| formula | space group | theory | remark | result |
|---|---|---|---|---|
| monoclinic TiS2 | C2/m | DFT (PBE) | - | conventional cell volume (Z = 6) 354.2 Å³ |
| Sr4MgO5 | I4/m | MACE-MPA-0 (machine-learned potential) | - | conventional cell volume 322.5 Å³; number of formula units Z 2 |
| Hf2ZrTiN2 | Amm2 | HSE06 hybrid DFT | - | conventional cell volume 176.3 Å³; number of atoms in the cell 12 |
| tetragonal Rb3CsCl2Br2 | I4/mmm | PBE+D3 | - | conventional cell volume 690.5 Å³; number of formula units Z 2 |
| triclinic C10H6I2N2O4 | P-1 | r2SCAN+D3(BJ) | - | conventional cell volume 315.1 Å³; number of atoms in the cell 24 |
| orthorhombic VSi | Amm2 | CHGNet 0.3.0 (machine-learned potential) | doubtful: it relaxed to a cell whose proportions differ from the given one's by over 8% | conventional cell volume (4 atoms) 53.98 Å³; volume per atom 13.49 Å³ |
| LiNb2O4 | Pnnm | r2SCAN meta-GGA | - | conventional cell volume (Z = 2) 156.7 Å³ |
| dyscrasite (Ag3Sb) | Pmm2 | optB88-vdW | - | conventional cell volume 83.24 Å³; number of formula units Z 1 |